First-principles data

Q: What does r2SCAN with the RPA's correction give for a neutral vacant platinum site in hexagonal Li2BaPt3 [P6/mmm, no. 191]?
A: The energy of a vacancy of Pt with the RPA's correction is 2.06 eV.

Task: estimate the r2SCAN with the RPA's correction result for a neutral vacant platinum site in cubic MgPt7 [Fm-3m, no. 225].
Answer: energy of a vacancy of Pt with the RPA's correction 1.41 eV